Computed values

trigonal Ti₂ZrSe₄Te₂ (P-3m1) was studied in PBEsol+DMFT, where its Sommerfeld coefficient γ equals 5.913 mJ/(mol K²).